First-principles data

We ran r2SCAN meta-GGA on KNa2POS3 (space group Cm) (at 1 GPa) and found that its softest optical mode frequency at q = 0 (negative if unstable) is 80.44 cm^-1, its orientationally averaged electronic relative permittivity ε$_{r}$,∞ is 3.276 and its zero-frequency electronic refractive index (directional average) is 1.810.

We ran HSE06 hybrid DFT on intermetallic YZrIr$_{2}$Al (space group I-4m2) (uniaxially strained by -1.2% along [001]) and found that its softest optical mode frequency at q = 0 (negative if unstable) is 86.31 cm^-1.

When ordered Al$_{0.5}$In$_{0.25}$Ga$_{0.25}$As$_{0.25}$Sb$_{0.75}$ (space group Amm2) is calculated with r2SCAN meta-GGA, the softest optical mode frequency at q = 0 (negative if unstable) is 36.17 cm^-1.

When CoC$_{2}$N$_{2}$S$_{2}$ (space group C2/m) is calculated with rVV10 (remark: doubtful), the softest optical mode frequency at q = 0 (negative if unstable) is 45.26 cm^-1.

We ran r2SCAN meta-GGA on CdIn$_{2}$GeN$_{4}$ (space group I-42m) and found that its softest optical mode frequency at q = 0 (negative if unstable) is 116.7 cm^-1, its directionally averaged lattice thermal conductivity κ$_{L}$ at 300 K is 35.31 W/mK, its 300 K lattice thermal conductivity (LTC) transverse to the c axis is 36.67 W/mK, its phonon thermal conductivity along the c-axis at 300 K is 32.60 W/mK and its average κ$_{L}$ at 300 K (isotopically pure) is 37.23 W/mK.

When intermetallic ZrPdCu$_{4}$ (space group F-43m) is calculated with DFT (PBEsol), the softest optical mode frequency at q = 0 (negative if unstable) is 110.3 cm^-1.

We ran MACE-MPA-0 (machine-learned potential) on intermetallic Ti$_{6}$PtAl$_{2}$ (space group P-62m) and found that its softest optical mode frequency at q = 0 (negative if unstable) is 96.95 cm^-1.

We ran rVV10 on Ni$_{2}$S (nickel sulfide) (space group Cmcm) and found that its softest optical mode frequency at q = 0 (negative if unstable) is 116.0 cm^-1.

We ran DFT (PBEsol) on CrZrWN3 (space group P3m1) and found that its softest optical mode frequency at q = 0 (negative if unstable) is 117.3 cm^-1.

We ran HISS on C11b Cr$_{2}$Al ((110) in-plane biaxial strain of -0.8%) and found that its softest optical mode frequency at q = 0 (negative if unstable) is 275.0 cm^-1.

We ran PET-MAD-S 1.6+D3(BJ) (machine-learned potential) on Sn2PtS4Se2 (space group C2/m) and found that its softest optical mode frequency at q = 0 (negative if unstable) is 57.65 cm^-1.

We ran PET-OMat-S (machine-learned potential) on BaAg$_{2}$P$_{2}$ (barium silver phosphide) (space group I4/mmm) and found that its softest optical mode frequency at q = 0 (negative if unstable) is 13.17 cm^-1.

When B2PAs (space group Pmc21) (+2.4% biaxial strain in the (001) plane) is calculated with PET-OMat-S (machine-learned potential), the softest optical mode frequency at q = 0 (negative if unstable) is 139.9 cm^-1.

When Mg2Cd4TeSSe4 (space group C2/m, monoclinic) (-2.25% biaxial strain in the (001) plane, other dimensions held) is calculated with SevenNet-l3i5 (machine-learned potential), the softest optical mode frequency at q = 0 (negative if unstable) is 43.87 cm^-1.

When ordered CuIn$_{0.5}$Ga$_{0.5}$Se$_{2}$ (space group I-42m) is calculated with r2SCAN meta-GGA, the softest optical mode frequency at q = 0 (negative if unstable) is 56.84 cm^-1, the directionally averaged lattice thermal conductivity κ$_{L}$ at 300 K is 6.765 W/mK, the phonon thermal conductivity along the c-axis at 300 K is 6.388 W/mK and the average κ$_{L}$ at 300 K (isotopically pure) is 6.818 W/mK.

We ran DFT (PBEsol) on ordered AlAs$_{0.5}$Sb$_{0.5}$ (space group R3m) (uniaxially strained by -0.5% along [11-20]) and found that its softest optical mode frequency at q = 0 (negative if unstable) is 55.69 cm^-1, its directionally averaged lattice thermal conductivity κ$_{L}$ at 300 K is 32.66 W/mK, its 300 K lattice thermal conductivity (LTC) transverse to the c axis is 35.24 W/mK, its phonon thermal conductivity along the c-axis at 300 K is 27.49 W/mK and its average κ$_{L}$ at 300 K (isotopically pure) is 33.14 W/mK.

We ran rVV10 on CdAsSe$_{3}$ (space group R-3) and found that its softest optical mode frequency at q = 0 (negative if unstable) is 31.04 cm^-1.

When HfTi2Rh2NiAl3 (space group Amm2) is calculated with MACE-MPA-0 (machine-learned potential), the softest optical mode frequency at q = 0 (negative if unstable) is 106.3 cm^-1.

We ran optB88-vdW on KIrSe2 (space group P-3m1) and found that its softest optical mode frequency at q = 0 (negative if unstable) is 101.9 cm^-1.

We ran SevenNet-l3i5+D3(BJ) (machine-learned potential) on K2NiF4-type Ba$_{2}$ZrO$_{4}$ and found that its softest optical mode frequency at q = 0 (negative if unstable) is 77.78 cm^-1.

We ran DFT (PBEsol) on intermetallic CoAu$_{2}$Ga$_{2}$ (space group P3m1) and found that its softest optical mode frequency at q = 0 (negative if unstable) is 51.48 cm^-1.

We ran r2SCAN meta-GGA on Zr3Cu2 (space group I4/mmm) and found that its softest optical mode frequency at q = 0 (negative if unstable) is 102.3 cm^-1.

When Ni2B (space group I4/mcm) (+2.4% uniaxial strain along [001]) is calculated with PET-OMAD-S (machine-learned potential), the softest optical mode frequency at q = 0 (negative if unstable) is 126.9 cm^-1.

When In3GaAlP5 (space group Imm2) is calculated with PET-OMAD-S (machine-learned potential), the softest optical mode frequency at q = 0 (negative if unstable) is 53.46 cm^-1, the directionally averaged lattice thermal conductivity κ$_{L}$ at 300 K is 27.43 W/mK and the average κ$_{L}$ at 300 K (isotopically pure) is 27.68 W/mK.